Calculated properties

hexagonal intermetallic Y7Rh3 (#186), dilute Mg dopant; r²SCAN (remark: it replaces Y); solution energy E_sol at solute saturation: 0.25 eV; misfit volume ΔV: -8.9 Å³ per solute atom
monoclinic HfO2 (P21/c), Si on Hf's site next to interstitial H; HSE; (1+/1-) transition level above the valence band: 3.47 eV; (1+/1-) transition level below the conduction band: 2.22 eV
orthorhombic Fe4TeSe3 (#38); r2SCAN+rVV10; electron effective mass m_e* along the a direction: 2.3 m₀; electron effective mass along b: 2.4 m₀; m_e* along c: 15 m₀
tetragonal intermetallic Zr4FeRh3 (#123); r²SCAN; Zr-4d N(E_F) per eV per Zr atom: 0.61; Fe-3d N(E_F) per eV per Fe atom: 0.44; Rh-4d N(E_F) per eV per Rh atom: 0.53
CaZnAl (Pnma); r²SCAN; elastic stiffness constant C11: 103 GPa; elastic stiffness constant C12: 21.0 GPa; elastic stiffness constant C13: 29.4 GPa; elastic stiffness constant C22: 101 GPa; elastic stiffness constant C23: 43.4 GPa; elastic stiffness constant C33: 82.9 GPa
GaTaO4 (I41md); r2SCAN shifted to the HSE06 gap; refractive index in the long-wavelength limit: 2.10; high-frequency dielectric constant: 4.39; real refractive index (589 nm): 2.14; long-wavelength birefringence: 0.097; Δn(589 nm): 0.100; Abbe value: 33
NH4I3 (Pnma); r2SCAN+rVV10; energy above the hull (EAH): 0.0 meV/atom; cohesive energy (E_coh): 2.70 eV atom⁻¹; theoretical density: 3.97 g/cm3; formation enthalpy with spin-orbit coupling: -0.382 eV atom⁻¹; vs expt.: density = 3.749 g/cm³ (298 K), formation enthalpy = -216 kJ/mol (orthorhombic)
monoclinic Fe3Si4 (iron silicide) (#12), (001) surface, 13.3 Å film; GGA-PBEsol; average nearest-neighbour interatomic distance: 2.278 Å; slab thickness d between the centres of the outermost atoms: 11.82 Å; minimum atomic pair distance r_min: 2.215 Å
cubic potassium metatantalate; HSE; calculated band gap E_g: 3.58 eV; vs expt.: band gap = 3.42 eV
hexagonal intermetallic Ba2Mg6Al3 (#189); r²SCAN; electric field gradient V_zz at Ba: -1.01 ×10²¹ V/m²; Ba-site field-gradient asymmetry parameter: 0.00; Ba quadrupolar coupling magnitude: 5.78 MHz; highest pure quadrupole resonance frequency of barium: 2.89 MHz; electric field gradient V_zz at Al: -0.82 ×10²¹ V/m²; Al-site field-gradient asymmetry parameter: 0.20
InGa4As2Sb3 (I-4m2), (100) surface, 8.5 Å film; r²SCAN; average nearest-neighbour interatomic distance: 2.552 Å; slab thickness d between the centres of the outermost atoms: 7.302 Å; minimum atomic pair distance r_min: 2.426 Å
beta-trisilicon tetranitride, Si_N-Ti_Si associate; PBE0 (remark: some electrons of Si_N–Ti_Si(-3) may be the host's own); (2-/3-) triple acceptor level above the valence band: 5.91 eV
antifluorite dicalcium germanide, point defect Ge_i, in the growth that favours it most; r2SCAN with HSE06 band edges (remark: further charges may be stable); defect formation energy of the +2 charge state for E_F at the valence band edge: 0.11 eV; defect formation energy of the +1 charge state for E_F at the valence band edge: 0.72 eV; defect formation energy of the 0 charge state for E_F at the valence band edge: 1.59 eV
fluorite-type CoSi2 (Fm-3m), dilute W solute; r²SCAN (remark: it replaces Si; with a chemical potential of -0.25 eV for the replaced atom); solution enthalpy referenced to the pure solute element: 0.74 eV
monoclinic CuBeGaSe3 (copper beryllium gallium selenide) (#8), point defect Vac_Ga, in the growth that favours it most; r2SCAN with HSE06 band edges (remark: further charges may be stable); defect formation energy of the -2 charge state for E_F at the valence band edge: 2.12 eV; defect formation energy of the -3 charge state for E_F at the valence band edge: 3.36 eV
orthorhombic CeNb2VO8 (cerium niobium vanadium oxide) (#65); HSE; calculated band gap E_g: 0.35 eV
monoclinic Sc(Se2O6)(SeO3) (#9); r²SCAN; DOS(E_F): 0.031 per eV per atom
Na3NdSc2Te6 (C2/m), Zr on Sc's site; r2SCAN+rVV10 with HSE06 band edges; E_ZPL (hole capture, initial charge 0): 0.99 eV; reorganization energy for hole capture by the q = 0 defect: 0.22 eV; mean energy of the phonons coupled to hole capture by a centre of charge 0: 18 meV; lower limit on the Huang–Rhys factor for hole capture by a center of charge 0: 12.2; classical barrier for nonradiative hole capture in charge state 0: 0.65 eV; luminescence band maximum for radiative capture of a hole by the defect with charge 0: 0.76 eV
hexagonal MgCl2 (anhydrous magnesium chloride) (#186); rev-vdW-DF2; lowest zone-center optical phonon frequency (negative if imaginary): 32.94 cm-1; orientation-averaged phonon thermal conductivity at 300 K: 6.414 W m-1 K-1; phonon thermal conductivity perpendicular to the c-axis at 300 K: 9.140 W m-1 K-1; average lattice thermal conductivity of the isotopically pure crystal at 300 K: 6.556 W m-1 K-1
tetragonal intermetallic TiRh4 (#139), on the lattice of CrRh4; r²SCAN; average nearest-neighbour interatomic distance: 2.631 Å; mean Ti-site bond distance (CN = 12): 2.647 Å
monoclinic SnHg2Cd3Se6 (tin mercury cadmium selenide) (#5); GGA-PBEsol; formation energy: -0.37 eV atom⁻¹
trigonal La3MgAl2O9 (lanthanum magnesium aluminum oxide) (#164); r²SCAN; total magnetic moment per atom: 0.07 μB per atom
rhombohedral Pb2ZrTiO6 (lead zirconate titanate 50/50) (#160), vanadium replacing zirconium; r2SCAN with HSE06 band edges; number of unpaired electrons per defect of charge +1: 0.00; number of unpaired electrons per defect of charge 0: 1; number of unpaired electrons per defect of charge -1: 2; number of unpaired electrons per defect of charge -2: 3
Cu5Ge (Cmmm); r²SCAN; elastic stiffness constant C44: 83.1 GPa; elastic stiffness constant C55: 65.0 GPa; elastic stiffness constant C66: 77.0 GPa